Simulation summary

HSE06 hybrid DFT gives AgVO(AsO4) [C2/c] an ion-clamped dielectric constant of 4.97, an index of refraction (n) of 2.23, a birefringence δ of 0.476, a below-bandgap Fresnel reflectance of 0.145 and an electronic dipole polarizability of 13.0 Å³ per formula unit.
HSE06 hybrid DFT predicts that BeBr2·H2O [Cmc2_1] has a calculated band-gap energy of 5.60 eV.